Calculated properties

CoCr$_4$Te$_8$ (P-3m1)
functional: r²SCAN with spin–orbit coupling
spin magnetization: 0.41 T

TiCr2 (Fd-3m), +3% biaxial strain in the (001) plane
functional: GGA-PBEsol
lowest Γ-point phonon frequency excluding acoustic modes (imaginary reported as negative): 215.8 cm^-1

Ba3Pt2ScO9 (P-3m1)
functional: r²SCAN
NN Pt–O separation: 1.97 angstrom
NN Sc–O separation: 2.09 angstrom
NN Ba–O separation: 2.85 angstrom

Ti$_7$C$_2$N$_5$ (C2/m), under an applied pressure of 4 GPa
functional: GFN1-xTB (tight binding)
cell volume per atom: 9.2 Å³/atom

Ce$_3$(BO$_3$)S$_3$ (P-1)
functional: r²SCAN
energy separation to the next valence band of the same spin: 0.00 eV
energy distance to the opposite-spin VBM: 1.66 eV

Ba3Ti2O7 (I4/mmm)
functional: G0W0+BSE
binding energy of the first direct exciton: 0.461 eV
energy of the lowest optically active exciton: 3.194 eV
n(589 nm) with excitonic effects: 2.317

TiCuGe$_2$ (100) surface (P4/nmm), top layer TiCuGe$_2$, then TiCuGe$_2$
functional: r²SCAN
surface formation energy: 1.74 J m-2

Se$_{0.79}$Sb$_{0.21}$ glass
functional: r²SCAN+rVV10
remark: this method failed its lab check; its conductivities tend to be low
κ$_{AF}$ at 600 K: 0.145 W/(m K)

TiTaMoRu (P4mm)
functional: HSE
computed band gap E$_g$: 0.00 eV

Ti$_3$CrRh$_2$ (P4/mmm)
functional: r²SCAN
spectral position of the reflectivity minimum: 550 nm
R$_{min}$ at the reflectivity dip: 49 %

barium zinc orthosilicate (P6$_3$)
functional: HSE
computed direct band gap: 5.51 eV
computed band gap including spin-orbit coupling: 5.46 eV

CsLaMnS$_3$ (Cmcm)
functional: r²SCAN+rVV10
conduction-band density-of-states effective mass: 2.9 mₑ
effective density of states at the conduction band edge at 300 K: 1.2e+20 cm^-3
E(next same-spin CB) − E(lowest CB): 0.13 eV
m$_h$*: 3.8 mₑ
valence-band density-of-states effective mass: 4.7 mₑ
valence band effective density of states N$_v$ at 300 K: 2.6e+20 cm^-3

MgCrSn$_4$ (I4/mcm)
functional: r²SCAN
chromium 3d occupation number per atom: 5.1
E$_F$-referenced center of mass of the occupied Cr 3d partial DOS: -2.07 eV
tin 5s occupation number per atom: 1.6
E$_F$-referenced center of mass of the occupied Sn 5s partial DOS: -7.03 eV
tin 5p occupation number per atom: 2.7
E$_F$-referenced center of mass of the occupied Sn 5p partial DOS: -3.05 eV

Y$_6$SiSe$_5$ (C2/m)
functional: r²SCAN
interband ε$_2$ at 3 eV: 4.5
interband ε$_2$ at 5 eV: 6.8

ScMg$_2$Bi (P4/mmm)
functional: r²SCAN
cell volume per atom: 23.3 Å³/atom

C$_8$H$_{10}$N$_4$OS$_2$ (P2$_1$)
functional: r²SCAN+rVV10
carbon 2p occupation number per atom: 2.5
occupied C 2p band centre relative to the VBM: -5.98 eV
hydrogen 1s occupation number per atom: 0.6
occupied H 1s band centre relative to the VBM: -6.43 eV
oxygen 2p occupation number per atom: 4.6
occupied O 2p band centre relative to the VBM: -4.19 eV